tetragonal AlHgSc2 [P4/mmm, #123] by PET-OMAD-S (machine-learned potential) => unit-cell volume (Z = 1) 79.52 Å³, volume per atom 19.88 Å³
monoclinic SnGe3S4 [C2/m, #12] by PBEsol => unit-cell volume 322.6 Å³, number of formula units Z 2, volume per atom 20.16 Å³
trigonal Pb6GeSn5 [P3m1, #156] by r2SCAN => unit-cell volume 448.9 Å³, number of formula units Z 1
monoclinic Ge2STe [Cm, #8] by PET-OMat-S (machine-learned potential) => unit-cell volume 199.9 Å³, number of atoms in the cell 8, volume per atom 24.99 Å³
MnZnF4 [Pnc2] by PBEsol (remark: not the ground state) => unit-cell volume (Z = 2) 144.7 Å³
C15H13Br2CoN5S [P-1] by r2SCAN+rVV10 => unit-cell volume 908.7 Å³, number of formula units Z 2, volume per atom 12.28 Å³
trigonal SnGa2Pt2 [P-3m1, #164] by HSE06 => unit-cell volume (Z = 1) 90.64 Å³, volume per atom 18.13 Å³
orthorhombic WRu2Zr3Si3 [Amm2, #38] by PBE => unit-cell volume 292.6 Å³, number of atoms in the cell 18
rhombohedral SnAg5 [R32, #155] by LDA => unit-cell volume (hexagonal axes, 18 atoms) 309.6 Å³
monoclinic C4H8N2O4 [C2/m, #12] by MACE-MPA-0+D3(BJ) (machine-learned potential) => unit-cell volume (Z = 2) 339.1 Å³, volume per atom 9.420 Å³
Ca2H3Br [P-3m1] by r2SCAN => unit-cell volume (Z = 1) 90.00 Å³, volume per atom 15.00 Å³
LaGeAsO6 [P312] by r2SCAN => unit-cell volume (9 atoms) 110.7 Å³
NbW3S4Se4 [Imm2] by HSE06+D3(BJ) => unit-cell volume 436.4 Å³, number of formula units Z 2, volume per atom 18.18 Å³
monoclinic VHfS2Se2 [C2/m, #12] by rVV10 => unit-cell volume 261.8 Å³, number of atoms in the cell 12
Si4C3Ge [Amm2] by r2SCAN => unit-cell volume 201.7 Å³, number of atoms in the cell 16
triclinic Ti3ZrS8 [P1, #1] by r2SCAN => unit-cell volume (12 atoms) 223.7 Å³
monoclinic CeCa2Br6 [C2/m, #12] by r2SCAN+rVV10 => unit-cell volume 596.9 Å³, number of atoms in the cell 18, volume per atom 33.16 Å³
tetragonal Ag5ZrHf4 [P4/mmm, #123] by PBEsol => unit-cell volume 187.6 Å³, number of formula units Z 1
trigonal SnPrKTe3 [P3m1, #156] by r2SCAN+rVV10 => unit-cell volume (Z = 1) 215.9 Å³
orthorhombic GeAsSe [Pnna, #52] by BEEF-vdW => unit-cell volume (24 atoms) 700.6 Å³
Al2Si7As2 [R3m] by r2SCAN => unit-cell volume (hexagonal axes, 66 atoms) 1393 Å³
trigonal HfKCsF6 [P312, #149] by PET-MAD-S 1.6 (machine-learned potential) => unit-cell volume (Z = 1) 206.1 Å³, volume per atom 22.90 Å³
tetragonal CuBa2N2 [I4/mmm, #139] by r2SCAN => unit-cell volume 213.5 Å³, number of formula units Z 2
La2IrAgZn4 [Amm2] by r2SCAN => unit-cell volume 320.6 Å³, number of formula units Z 2, volume per atom 20.04 Å³
cubic GaZnScHf [F-43m, #216] by PBEsol => unit-cell volume 281.7 Å³, number of atoms in the cell 16, volume per atom 17.61 Å³
CuGa2PSe2 [I-4m2] by PET-OMAD-S (machine-learned potential) => unit-cell volume 251.7 Å³, number of formula units Z 2
orthorhombic ZrTa3C4 [Pmmm, #47] by LDA => unit-cell volume (8 atoms) 89.54 Å³
tetragonal Ni3PtGe2 [P4mm, #99] by PET-OMat-S (machine-learned potential) => unit-cell volume (Z = 1) 79.61 Å³
tetragonal Fe2NbMn3 [P4/mmm, #123] by HISS => unit-cell volume (6 atoms) 99.75 Å³, volume per atom 16.63 Å³
tetragonal RhSmGe3 [I4mm, #107] by r2SCAN => unit-cell volume (Z = 2) 191.7 Å³
Cd2Zn3Ga3 [R32] by r2SCAN => unit-cell volume (hexagonal axes, Z = 3) 428.8 Å³, volume per atom 17.87 Å³
triclinic Cu4Mg4CaSr [P-1, #2] by PBEsol => unit-cell volume 215.7 Å³, number of formula units Z 1, volume per atom 21.57 Å³